| Formula | Space group | Theory | Computed smallest valence-to-conduction band separation at the same k-point [eV] | Bandgap calculated with spin–orbit coupling (SOC) [eV] |
|---|---|---|---|---|
| C7H9NO | P2_1/c | HSE06 | 4.05 | 4.05 |